tetragonal Ca2YW2O8(AsO4) [I41/a] by derived from a search for surface states (r2SCAN) → bulk bandgap retention at the surface with a semilocal functional 100 %
orthorhombic BaSi2O5 [Cmce] by derived from a search for surface states (r2SCAN) → bulk bandgap retention at the surface with a semilocal functional 100 %
tetragonal CdGeN2 [I-42d] by derived from a search for surface states (r2SCAN) (remark: may differ on a face or cut of like energy) → bulk bandgap retention at the surface with a semilocal functional 87 %
GaAl3N4 [Pm] by derived from a search for surface states (r2SCAN) (remark: may differ on a face or cut of like energy) → bulk bandgap retention at the surface with a semilocal functional 71 %